When triclinic Au5HfPd4 (P-1, no. 2) is calculated with DFT (r2SCAN), the states at Fermi level with spin-orbit coupling is 0.35 per eV per atom.

We ran DFT (r2SCAN) on SrAcNpN4 (I4mm) and found that its states at Fermi level with spin-orbit coupling is 0.15 per eV per atom.

We ran DFT (r2SCAN) on Ca3Zn2Sn7 (P2/m) and found that its states at Fermi level with spin-orbit coupling is 0.35 per eV per atom.

We ran DFT (r2SCAN) on hexagonal Al3Ir2PdZr3 (P-62m, no. 189) and found that its states at Fermi level with spin-orbit coupling is 0.44 per eV per atom.

We ran DFT (r2SCAN) on RhPd2Pt (P4/mmm) and found that its states at Fermi level with spin-orbit coupling is 1.18 per eV per atom.

When orthorhombic AuMgRh (Cmcm, no. 63) is calculated with DFT (r2SCAN), the states at Fermi level with spin-orbit coupling is 0.52 per eV per atom.

We ran r²SCAN+rVV10 on monoclinic ScTe4Zr (P2/m, no. 10) and found that its states at Fermi level with spin-orbit coupling is 0.34 per eV per atom.

When Sr2Ag4Zn3Sn (P-4m2) is calculated with DFT (r2SCAN), the states at Fermi level with spin-orbit coupling is 0.43 per eV per atom.